## Si4W3 in I4/mmm
MS0 results
V/N: 13.7 Å3/atom

## Ni5Si in Cmmm
HSE results
remark: doubtful
V/N: 10.8 Å3/atom

## BiS4U in P2/m
r2SCAN+rVV10 results
V/N: 26.9 Å3/atom

## Mg3Zr2 in R-3m
r²SCAN results
V/N: 23.3 Å3/atom